Calculations on trigonal SnNiAuIn in No. 156 (+1.5% biaxial (11-20) strain at constant perpendicular cell length) with HSEsol+SOC yield a computed energy gap of 0.00 eV. With r2SCAN, we obtain for tetragonal Ir3RhSr2Sb4 in No. 115 a principal component of the electric field gradient at the strontium site of 1.41 ×10²¹ V/m², an EFG asymmetry (Sr) of 0.50, an unsigned quadrupole coupling constant (QCC) of Sr of 10.4 MHz, a highest zero-field quadrupole resonance frequency of the Sr nuclei of 1.70 MHz and an EFG asymmetry (Rh) of 0.00. Calculations on MgZn2Ga2 in I4/mmm with r2SCAN yield a bare Drude plasma energy of 7.45 eV, a minimum unscreened plasma energy over polarizations of 5.60 eV, a lowest plasmon energy of 13.21 eV, a −ε′/ε″ (633 nm) of 0.13, an opaque-surface solar absorptance α_sol of 31 % and a light transmittance τ_v of a 10 nm layer of 13 %. Calculations on FePa2GeO8 in Cmmm with r²SCAN+U shifted to the HSE06 gap yield a n_a(589 nm) of 2.09, a refractive index n_b at 589 nm of 2.24 and an index of refraction along c at a wavelength of 589 nm of 2.23. With r2SCAN, we obtain for orthorhombic Pt6Pd5Fe in No. 65 a compression modulus of 225 GPa. With PET-MAD-S 1.6 (machine-learned potential), we obtain for tetragonal Sn2In4TeS in No. 82 a min. optical phonon freq. at Γ (imag. as negative) of 39.24 cm-1. With r²SCAN+rVV10 with HSE06 band edges, we obtain for the F_S defect in triclinic Tl2SiS3 in No. 2 (2i site at (0.3, 0.75, 0.6)) a trap level E_t − E_v (-/+) of 2.15 eV and a trap depth E_c − E_t (-/+) of 0.49 eV. Calculations on the N_i defect in monoclinic Ca4GeN4 in No. 14 with r²SCAN with HSE06 band edges yield a trap level E_t − E_v (+/2+) of 0.44 eV, a trap depth E_c − E_t (+/2+) of 2.02 eV, a trap level E_t − E_v (0/+) of 1.28 eV, a trap depth E_c − E_t (0/+) of 1.17 eV, a trap level E_t − E_v (-/0) of 1.68 eV and a trap depth E_c − E_t (-/0) of 0.77 eV. Calculations on monoclinic Zn8S6TeSe in No. 6 with B1WC yield a computed energy gap of 1.71 eV. With r²SCAN+rVV10 with HSE06 band edges, we obtain for interstitial S in Sb4Se3S3 in Pmc21 a 0–0 transition energy for electron capture starting from charge state +2 of 0.91 eV, a relaxation energy for electron capture in charge state +2 of 0.19 eV, an avg. phonon energy (e⁻ capture at q = +2) of 20 meV, a HR factor S, lower limit (e⁻ capture, charge state +2) of 9.7, a classical barrier for nonradiative electron capture in the +2 charge state of 0.67 eV and an emission maximum assuming radiative electron capture by a center of charge +2 of 0.72 eV. Calculations on tetragonal ZrCaO3 in No. 127 with PBEsol (remark: doubtful) yield a hole effective mass m_h* harmonically averaged over directions of 0.743 m_0. Calculations on orthorhombic Ir4RuFe3 in No. 51 with r2SCAN yield a computed band gap in the presence of spin-orbit coupling of 0.00 eV. Calculations on monoclinic V2Ga4O9 in No. 15 with r²SCAN+U (remark: without scattering by spins) yield a r2SCAN+U phonon thermal conductivity in the a direction at 300 K from Boltzmann transport theory of 8.49 W/(m K), a lattice contribution to the thermal conductivity along b at 300 K (Peierls–Boltzmann equation, r2SCAN with a Hubbard U correction) of 7.52 W/(m K), a phonon thermal conductivity in the c direction at 300 K from the BTE with r2SCAN+U force constants of 9.48 W/(m K), a lattice thermal conductivity along the most conductive direction at 300 K (BTE, r2SCAN+U) of 9.48 W/(m K) and an average lattice thermal conductivity of the isotopically pure crystal at 300 K (BTE, r2SCAN+U) of 8.52 W/(m K). Calculations on the (101) surface of tetragonal Ti4O5 in No. 87 (O-terminated, with Ti beneath) with r2SCAN yield an E_vac − E_F of 3.00 eV. Calculations on the (100) surface of monoclinic CsVO5Se in No. 4 (O-terminated, with O and Se beneath, from the bulk band edges) with r2SCAN yield a conduction band minimum below the vacuum level of 3.58 eV. Calculations on monoclinic TaBa2N3 in No. 15 with r2SCAN yield an effective electron mass at 9° to the a direction of 0.70 m_0, an electron effective mass along a direction 9° from the reciprocal axis c* of 0.99 m_0 and an electron effective mass along [010] of 1.2 m_0. With r²SCAN+SOC, we obtain for p-type transport in tetragonal Zn3P2S8 in No. 118 a maximum PF/τ at 300 K of 4.3 ×10¹⁰ W/(m K² s), a maximum PF/τ at 600 K of 10 ×10¹⁰ W/(m K² s) and a maximum PF/τ at 900 K of 14 ×10¹⁰ W/(m K² s). Calculations on tetragonal SnPd2SrSi in No. 129 with r2SCAN yield a number of electrons in occupied 3p states per Si atom of 3.0 and a band center ε_3p − E_F of occupied Si states of -3.21 eV. With r2SCAN, we obtain for the (10-11) surface of hexagonal IrBa3N3 in No. 176 a specific surface energy of 0.59 J m-2. Calculations on cubic SrBaCsFrF6 in No. 216 with PBEsol yield an ε_∞ (isotropic average) of 2.333, an orientationally averaged refractive index in the long-wavelength limit of 1.528 and an optical birefringence (extraordinary minus ordinary) of 0.000. With HSE06, we obtain for cubic PaCaF6 in No. 225 a computed direct gap E_g^dir of 3.56 eV. Calculations on Ba3Bi2 in P-3m1 with r²SCAN+rVV10 yield a Ba-projected ⟨ω_ph⟩ of 69 cm-1 and a Bi-projected ⟨ω_ph⟩ of 63 cm-1. With HSE06, we obtain for orthorhombic Hf2ON2 in No. 71 a volume per atom of 13.6 Å^3/atom. Calculations on orthorhombic Ba4SbOTe in No. 63 with r²SCAN+rVV10 yield an average volume of barium atoms by Bader partitioning of 30.1 Å³, an average volume of antimony atoms by Bader partitioning of 57.5 Å³, an average volume of oxygen atoms by Bader partitioning of 16.8 Å³ and an average volume of tellurium atoms by Bader partitioning of 54.6 Å³. Calculations on orthorhombic IrGdSi in No. 62 with r2SCAN yield a density of states at the Fermi level with spin-orbit coupling of 0.34 per eV per atom. With PBEsol, we obtain for Lu3HfPd4 in Cm (-0.8% uniaxial strain along [001]) a min. optical phonon freq. at Γ (imag. as negative) of 24.85 cm-1. With r2SCAN, we obtain for FePd6Pt3 in P21/m a μ_Fe of 3.54 μB. With rVV10, we obtain for CuC2NH2Br in P-1 (+2.4% biaxial strain in the (010) plane) a strain energy per atom of 0.852 meV per atom and a direction-averaged in-plane stress σ_ip (positive for tension) of 0.400 GPa. With r2SCAN, we obtain for rhombohedral Al9BeBO16 in No. 160 a compression modulus of 204 GPa. Calculations on the (0001) surface of Sr3As2 in P-3m1 (20.2 Å film) with PBEsol yield a computed min. direct gap of 1.103 eV. Calculations on p-type transport in orthorhombic Rb3IO5 in No. 63 with r²SCAN+SOC (remark: The holes are so heavy that they may hop rather than move in bands, which the calculation assumes) yield a maximum PF/τ at 300 K of 4.9 ×10¹⁰ W/(m K² s), a maximum PF/τ at 600 K of 5.3 ×10¹⁰ W/(m K² s) and a maximum PF/τ at 900 K of 4.9 ×10¹⁰ W/(m K² s). With r2SCAN, we obtain for tetragonal Rh3YP in No. 107 a computed energy gap of 0.00 eV.